Calculated properties

Crystal & Symmetry & Theory & Result \\
\hline
orthorhombic AlIn$_{3}$N$_{2}$Sb$_{2}$ & Pmm2 & PBEsol & conventional cell volume 176.2 Å³; number of formula units Z 1 \\
tetragonal Ag$_{4}$LaSi$_{2}$ & I4/mmm & PET-OMat-S (machine-learned potential) & conventional cell volume 272.2 Å³; number of atoms in the cell 14; volume per atom 19.44 Å³ \\
TiNb14Al & P4/mmm & r²SCAN & conventional cell volume 285.6 Å³; number of formula units Z 1 \\
orthorhombic Au$_{3}$AgSr$_{4}$P$_{2}$Sb$_{2}$ & Imm2 & PET-OMAD-S (machine-learned potential) & conventional cell volume 601.1 Å³; number of atoms in the cell 24 \\
monoclinic C$_{6}$H$_{2}$Cl$_{4}$ & P2$_{1}$/c & r2SCAN+rVV10 & conventional cell volume (Z = 2) 362.4 Å³; volume per atom 15.10 Å³ \\
orthorhombic HgK$_{2}$Te$_{2}$ & Ibam & r²SCAN & conventional cell volume 776.6 Å³; number of atoms in the cell 20; volume per atom 38.83 Å³ \\
Ta3AsP2 & P-6m2 & r²SCAN & conventional cell volume 97.75 Å³; number of formula units Z 1; volume per atom 16.29 Å³ \\
orthorhombic In$_{2}$S$_{3}$ & Cmc2$_{1}$ & r2SCAN+D3(BJ)-ATM & conventional cell volume (Z = 4) 479.2 Å³ \\
AlB2-type TaB2 & P6/mmm & SCAN & conventional cell volume (3 atoms) 27.09 Å³ \\
MgV2O4 & P1 & r2SCAN+U & conventional cell volume (Z = 6) 446.9 Å³; volume per atom 10.64 Å³ \\
rock-salt SnSe & Fm-3m & mBEEF & conventional cell volume 216.3 Å³; number of atoms in the cell 8 \\
orthorhombic Al$_{2}$Ga$_{6}$PNAs$_{6}$ & Amm2 & PET-OMat-S (machine-learned potential) & conventional cell volume 682.2 Å³; number of formula units Z 2; volume per atom 21.32 Å³ \\